DFT results

Within PET-MAD-S 1.6 (machine-learned potential), a (100) slab of Li₂AcBS₄ (I4̄2m) (d_slab = 9.5 Å) is found to have a surface energy γ of 0.73 J/m^2. A (100) slab of Ni₄Cu₃ (I4/mmm) (d_slab = 4.9 Å) was studied in HSE12s (remark: doubtful: it includes the strain energy of another functional's geometry), where its surface energy γ equals 0.91 J/m^2. Within r2SCAN+rVV10, a (101̄) slab of KLi₂(OH)₃ (P2₁/m) is found to have a surface energy γ of 0.40 J/m^2. Within r2SCAN+rVV10, a (101̄0) slab of Ba₃Ca₂As₃ (P6₃/mcm) is found to have a surface energy γ of 0.56 J/m^2. A (110) slab of Hg₄Te₃S (I4̄2m) was studied in r2SCAN, where its surface energy γ equals 0.16 J/m^2. Within r2SCAN, a (101̄0) slab of Sc₃Mg₂In (P3̄m1) (top layer ScMg, then ScIn) is found to have a surface energy γ of 1.30 J/m^2. Within r2SCAN+rVV10, a (21̄1̄3) slab of Pb₁₃TcS₁₄ (R3̄) is found to have a surface energy γ of 0.40 J/m^2. Within r2SCAN+rVV10, a (111̄) slab of ZnSnSbAs (Cc) is found to have a surface energy γ of 0.73 J/m^2. Within r2SCAN+U, the (001) surface of scheelite-type BaWO4 (I41/a) is found to have a surface energy γ of 0.45 J/m^2. Within PET-OMat-S (machine-learned potential), the (110) surface of Ir4Zn5 (I4/mmm) (11.2 Å film) is found to have a surface energy γ of 2.01 J/m^2. A (011̄5) slab of Zr₄V₂W₃Re₃ (R3̄m) was studied in r2SCAN, where its surface energy γ equals 3.09 J/m^2. Within r2SCAN, a (114) slab of V₈GaC₄ (C2/m) (top layer V₈GaC₄, then V₈GaC₄) is found to have a surface energy γ of 3.17 J/m^2.